At the r2SCAN+rVV10 level, Tl2WO4 (thallium tungsten oxide) (space group No. 70) shows a total magnetic moment of 0.00 μB/formula unit. At the r2SCAN level, alpha-NbO(PO4) shows a total magnetic moment of 0.00 μB/formula unit. At the rev-vdW-DF2+SOC level, VPt2SSe5 (space group No. 156) (remark: another spin order may be lower) shows a total magnetic moment of 1.33 μB/formula unit. According to PBEsol, intermetallic ZrMnZn2Cu2 (space group No. 44) (remark: another spin order may be lower) has a total magnetic moment of 2.90 μB/formula unit. At the r2SCAN level, intermetallic MgTi2Au (space group No. 129) shows a total magnetic moment of 0.00 μB/formula unit. At the r2SCAN level, Mo3N2 (molybdenum nitride) (space group No. 12) shows a total magnetic moment of 0.00 μB/formula unit. According to r2SCAN, V16N17 (vanadium nitride) (space group No. 187) has a total magnetic moment of 0.00 μB/formula unit. According to r2SCAN+rVV10, ZnGa2As2 (space group Pm) has a total magnetic moment of 0.00 μB/formula unit. According to r2SCAN, NiIrSi (nickel iridium silicide) (space group No. 216) has a total magnetic moment of 0.00 μB/formula unit. According to rMS-RPBEl, intermetallic FePd2Au (space group No. 123) has a total magnetic moment of 3.80 μB/formula unit. According to r2SCAN, NaLiSO4 (space group No. 173) has a total magnetic moment of 0.00 μB/formula unit. According to LDA, intermetallic Ru2Co3 (space group No. 71) (remark: another spin order may be lower) has a total magnetic moment of 3.97 μB/formula unit. At the r2SCAN level, MnFeP2 (manganese iron phosphide) (space group No. 26) shows a total magnetic moment of 0.00 μB/formula unit. According to HSE06, LiMnS2 (space group C2/m) (remark: not the ground state) has a total magnetic moment of 0.00 μB/formula unit. According to PBEsol, Mn2SiGe3 (space group No. 38) (remark: not the ground state) has a total magnetic moment of 1.95 μB/formula unit. According to r2SCAN+rVV10, SbSe3 (space group No. 139) has a total magnetic moment of 0.00 μB/formula unit. According to r2SCAN+rVV10, LiGaSe2 (space group I-42d) has a total magnetic moment of 0.00 μB/formula unit. According to r2SCAN, SrZn2AsP (space group P21/c) has a total magnetic moment of 0.00 μB/formula unit. According to r2SCAN, MgTiV2N4 (magnesium titanium vanadium nitride) (space group No. 58) has a total magnetic moment of 0.00 μB/formula unit. According to r2SCAN, Cu3HfSe4 (space group P-43m) has a total magnetic moment of 0.00 μB/formula unit. At the LDA level, Cs4CrSe4 (cesium chromium selenide) (space group No. 121) (remark: another spin order may be lower) shows a total magnetic moment of 2.00 μB/formula unit. According to HSE06, ScTa3S6 (scandium tantalum sulfide) (space group No. 193) has a total magnetic moment of 0.00 μB/formula unit. According to r2SCAN, Cr2SeO5 (space group No. 12) has a total magnetic moment of 0.00 μB/formula unit. At the r2SCAN level, MgWO4 (magnesium tungsten oxide) (space group No. 2) shows a total magnetic moment of 0.00 μB/formula unit.